Computed values

crystal & symmetry & system & method & remark & result \\
\hline
CuNb(PO4)2 & P21/m & at 600 K & r²SCAN & - & frequency below which phonons contribute 50% of κ$_L$ in 100 nm grains 57 cm-1; frequency below which phonons contribute 90% of κ$_L$ in 100 nm grains 257 cm-1 \\
two-layer CdC$_4$N$_2$H$_4$Cl$_2$ & - & - & r²SCAN+rVV10 & - & work of adhesion 0.321 J/m²; shear stiffness per unit area 16.7 GPa/nm; interlayer gap between outermost atomic planes 1.96 Å \\
orthorhombic Ga$_8$Rh$_3$Tm$_3$ & No. 71 & - & r²SCAN & - & σ$_{abs}$/V for a small spherical nanoparticle in water at λ = 400–700 nm 13 μm²/μm³; σ$_{abs}$/V for a small spherical nanoparticle in water at λ = 700–1350 nm 5.7 μm²/μm³ \\
amorphous Ge36Se32Te32 & - & - & r²SCAN with HSE06's shift & a learned potential made the glass & refractive index at a wavelength of 1550 nm 3.308 \\
orthorhombic YLaO$_3$ & No. 62 & Zr atom occupying a La lattice site & r²SCAN with HSE06 band edges & - & charge-state transition level (0/+1) referenced to the VBM 4.95 eV; donor ionization energy (0/+1) 1.36 eV; acceptor ionization energy (-1/0) 4.96 eV; charge-state transition level (-1/0) under the CBM 1.35 eV; charge-state transition level (-2/-1) referenced to the VBM 5.11 eV; charge-state transition level (-2/-1) under the CBM 1.20 eV \\
rhombohedral CrMgF$_6$ & No. 148 & absolute temperature 300 K & r²SCAN+U & - & lattice thermal conductivity (k$_L$) 6.5 W/m-K; monoisotopic lattice thermal conductivity 6.5 W/m-K; phonon thermal conductivity for a grain size of 100 nm 5.2 W/m-K; phonon thermal diffusivity 2.3 mm²/s; C$_V$ 2.77 MJ/(m³ K); heat-capacity-weighted anharmonic phonon linewidth as a percentage of frequency 2.5 \\
triclinic C$_8$H$_2$Ag$_5$N$_5$O$_9$ & No. 2 & - & r²SCAN+rVV10 & - & modulus of rigidity 11.8 GPa; Young modulus 32.2 GPa; Poisson's coefficient ν 0.36; D$_{calc}$ 4.10 g/cm^3; bulk modulus 31.4 GPa; universal elastic anisotropy index 5.8 \\
Y4PtBi & P21/m & - & r²SCAN & - & C$_{46}$ -5.3 GPa \\